First-principles data

Formula & Symmetry & Theory & Result \\
\hline
RbTl2MnI6 & P1, No. 1 & r²SCAN+U+rVV10 & energy above the convex hull 101 meV/atom; DOS at the Fermi level 0.17 per eV per atom; bare Sommerfeld coefficient 3.9 mJ/(mol K²); density 5.25 g cm⁻³; heat of formation with spin-orbit effects included -0.769 eV per atom \\
FeNi3Cu & P21/m & DFT-r2SCAN & energy above the convex hull 96 meV/atom; atomisation energy per atom 4.51 eV per atom; DOS at the Fermi level 0.96 per eV per atom; bare Sommerfeld coefficient 11.35 mJ/(mol K²); density 8.97 g cm⁻³ \\
SrCo2Ge2 & I4/mmm, No. 139 & DFT-r2SCAN & energy above the convex hull 0.0 meV/atom; atomisation energy per atom 4.16 eV per atom; DOS at the Fermi level 0.29 per eV per atom; bare Sommerfeld coefficient 3.40 mJ/(mol K²); density 6.50 g cm⁻³ \\
Ba4GaGe3 & Pmm2 & DFT-r2SCAN & energy above the convex hull 21 meV/atom; atomisation energy per atom 3.49 eV per atom; DOS at the Fermi level 0.32 per eV per atom; bare Sommerfeld coefficient 6.08 mJ/(mol K²); density 5.15 g cm⁻³ \\
Fe2CoNi3 & Cmmm, No. 65 & DFT-r2SCAN & energy above the convex hull 53 meV/atom; atomisation energy per atom 4.78 eV per atom; DOS at the Fermi level 0.49 per eV per atom; bare Sommerfeld coefficient 7.02 mJ/(mol K²); density 8.72 g cm⁻³ \\
Ca2Au7Ga & P-4m2, No. 115 & DFT-r2SCAN & energy above the convex hull 75 meV/atom; atomisation energy per atom 3.59 eV per atom; DOS at the Fermi level 0.28 per eV per atom; bare Sommerfeld coefficient 6.6 mJ/(mol K²); density 12.11 g cm⁻³; heat of formation with spin-orbit effects included -0.498 eV per atom \\
La3RhAl3Si2 & P-62m, No. 189 & DFT-r2SCAN & energy above the convex hull 51 meV/atom; atomisation energy per atom 4.92 eV per atom; DOS at the Fermi level 0.33 per eV per atom; bare Sommerfeld coefficient 6.93 mJ/(mol K²); density 5.48 g cm⁻³ \\
Ca6Pd2In & Immm, No. 71 & DFT-r2SCAN & energy above the convex hull 33 meV/atom; atomisation energy per atom 3.07 eV per atom; DOS at the Fermi level 0.59 per eV per atom; bare Sommerfeld coefficient 12.60 mJ/(mol K²); density 3.56 g cm⁻³ \\